First-principles data

[HSE06 hybrid DFT] RbAcNb2O7 in P4/mmm: theoretical band gap = 3.1 eV
[DFT (PBEsol)] Li2CdThTe4 in P2/m: lowest optical phonon at the zone centre (negative if imaginary) = 24.53 cm⁻¹
[r2SCAN+rVV10] Ba4GeI4 in C2/m: electrons per atom (filled shells, Ba 5p) = 6.0, band centre from the valence band top (filled shells, Ba 5p) = -14.13 eV, electrons per atom (filled shells, Ge 4s) = 1.7, band centre from the valence band top (filled shells, Ge 4s) = -6.60 eV, electrons per atom (filled shells, Ge 4p) = 4.5, band centre from the valence band top (filled shells, Ge 4p) = -0.38 eV
[r2SCAN+rVV10] SbAt3Cl8 in P-1, Sb-121 Mossbauer data: isomer shift against InSb (Sb) = 3.99 mm/s, quadrupole coupling (Sb) = -5.05 mm/s, field gradient Vzz (Sb) = 11.5 ×10²¹ V/m², field gradient's asymmetry (Sb) = 0.38
[r2SCAN meta-GGA] Ca2AlTiSi2O9F in P1: rms displacement at 298 K (O, a) = 0.075 Å, rms displacement at 298 K (O, b) = 0.073 Å, rms displacement at 298 K (O, c) = 0.085 Å, rms displacement at 298 K (F, a) = 0.083 Å, rms displacement at 298 K (F, b) = 0.084 Å, rms displacement at 298 K (F, c) = 0.064 Å
[r2SCAN meta-GGA] BaNbSbO6 in P312: formation energy = -2.6 eV per atom
[r2SCAN+rVV10] Cs3La2SmS6 in C2/m (remark: 4f levels left out): theoretical least direct gap = 2.78 eV
[r2SCAN meta-GGA] Ba3AlO4F in Pnma, (1 0 0) face, terminated by O over Ba: filled surface states above valence top = 0.45 eV, empty surface states below conduction bottom = 1.44 eV, tensile surface stress averaged over directions = 0.8 N/m
[r2SCAN meta-GGA] Ca2RhGa7 in P-4m2: field gradient Vzz (Ca) = -0.93 ×10²¹ V/m², field gradient's asymmetry (Ca) = 0.28, quadrupole coupling size (Ca) = 0.918 MHz, highest NQR line (Ca) = 0.195 MHz, field gradient Vzz (Rh) = -5.05 ×10²¹ V/m², field gradient's asymmetry (Rh) = 0.00
[PBEsol, with faces that a learned potential relaxed and DFT didn't] La2BiTaO7 in C2221: formation energy of a 5 nm particle, from slabs that a learned potential relaxed and DFT didn't = -2.759 eV per atom
[r2SCAN meta-GGA] CuScSe2 in C2/m: rms displacement at 298 K (Cu, a) = 0.111 Å, rms displacement at 298 K (Cu, b) = 0.116 Å, rms displacement at 298 K (Cu, c) = 0.119 Å, rms displacement at 298 K (Sc, a) = 0.098 Å, rms displacement at 298 K (Sc, b) = 0.090 Å, rms displacement at 298 K (Sc, c) = 0.094 Å
[r2SCAN meta-GGA] La2Fe7 in R-3m: theoretical band gap = 0.0 eV
[SOGGA] Sr2ScO3F in P4/nmm, (1 0 0) face, 8.0-Å-thick slab (remark: doubtful: it includes the strain energy of another functional's geometry): surface energy = 0.8 J/m²
[r2SCAN meta-GGA] NiAuSb2 in P-3m1: interband ε2 (0.5 eV) = 46, interband ε2 (0.75 eV) = 48, interband ε2 (1 eV) = 43, interband ε2 (1.25 eV) = 47, interband ε2 (1.5 eV) = 35, interband ε2 (2 eV) = 23
[r2SCAN meta-GGA] Cs4CdZnSn2 in C2/m: nearest neighbours (Zn–Sn) = 2.60 Å, nearest neighbours (Cd–Sn) = 2.75 Å, nearest neighbours (Cs–Cd) = 3.97 Å
[r2SCAN+rVV10 with HSE06 band edges] C17H16N2 in P-1, S replacing N (S_N), Wyck. 2i, x/a = 0.17, y/b = 0.87, z/c = 0.19: transition level above valence band (0/-1) = 3.25 eV, transition level below conduction band (0/-1) = 0.33 eV
[DFT-LDA] InGa3Al3As7 in R3m, neutral As-on-Al antisite (As_Al) (site 3 of 3), 42-atom supercell: net spin moment of the cell = 0.087 μB, largest spin moment on one atom = 0.017 μB
[HSE06 hybrid DFT] bismuth vanadate in Pbcn, Cl replacing O (Cl_O), on the 8d position, fractional coordinates 0.15, 0.31, 0.04: transition level above valence band (+1/0) = 2.17 eV, transition level below conduction band (+1/0) = 1.56 eV
[HSE12] MgSc2Fe in P4/mmm, -1% biaxial strain parallel to (001) (remark: without LO-TO splitting): highest zone-center phonon frequency = 296 cm⁻¹
[r2SCAN+rVV10] PdSiSeS2 in C2/m: volume = 22 Å³ per atom
[r2SCAN+rVV10] amorphous Hf0.68Si0.32O1.41N0.4 (remark: a learned potential made the glass): electronic dielectric constant = 4.24, static dielectric constant = 15.5
[HSE06 + spin-orbit coupling] CaMgGe2O6 in C2/c, holes in the valence band: Seebeck coefficient at 300 K (doping 1e+18 per cm³) = 657 μV/K, Seebeck coefficient at 300 K (doping 1e+19 per cm³) = 459 μV/K, Seebeck coefficient at 300 K (doping 1e+20 per cm³) = 267 μV/K, Seebeck coefficient at 300 K (doping 1e+21 per cm³) = 111 μV/K
[r2SCAN meta-GGA] Ca3EuPt2Si6 in P6/mmm: net magnetic moment = 0.0 μB per atom
[r2SCAN+rVV10] BaAcInS4 in P21/m: electrons per atom (filled shells, Ba 5p) = 6.0, band centre from the valence band top (filled shells, Ba 5p) = -12.55 eV, electrons per atom (filled shells, In 5s) = 0.9, band centre from the valence band top (filled shells, In 5s) = -6.78 eV, electrons per atom (filled shells, In 5p) = 1.7, electrons per atom (filled shells, Ac 6d) = 1.7
[r2SCAN+rVV10] CsTlZn2Cl8 in R-3: mean Bader charge (Cs) = 0.89 e, mean Bader charge (Tl) = 1.42 e, mean Bader charge (Zn) = 1.17 e, mean Bader charge (Cl) = -0.58 e
[r2SCAN meta-GGA] V4Mn3Ga in Pmmm: states at the Fermi level per eV per atom of its element (V 3d) = 0.83, states at the Fermi level per eV per atom of its element (Mn 3d) = 0.30, states at the Fermi level per eV per atom of its element (Ga 4s) = 0.023, states at the Fermi level per eV per atom of its element (Ga 4p) = 0.19
[HSE06 + spin-orbit coupling] Ag3(SeO4)F in P-43m, negative charge carriers (e⁻): Seebeck coefficient at 300 K (doping 1e+18 per cm³) = -365 μV/K, Seebeck coefficient at 300 K (doping 1e+19 per cm³) = -178 μV/K, Seebeck coefficient at 300 K (doping 1e+20 per cm³) = -52 μV/K
[DFT (PBEsol)] Sr2CuGa in R3m: density of states within about 0.2 eV of the Fermi level = 0.845 states/eV per atom, shear modulus (Hill average) = 9.41 GPa, Young's modulus (Hill average) = 24.69 GPa, elastic constant C11 = 52.94 GPa, elastic constant C12 = 20.88 GPa, elastic constant C13 = 11.64 GPa
[HSE06 hybrid DFT] Hf4O7(CO3) in P21: theoretical band gap = 5.4 eV
[SOGGA] PtTe, (101) surface slab, thickness ~14 Å, O replacing the outermost Te atoms: work function = 5.3 eV
[r2SCAN meta-GGA] magnesium orthotellurate in R-3, (21-34) face: surface energy = 1.5 J/m²
[HSE06 hybrid DFT] Cs2MnTiS4 in Fddd: theoretical least direct gap = 2.78 eV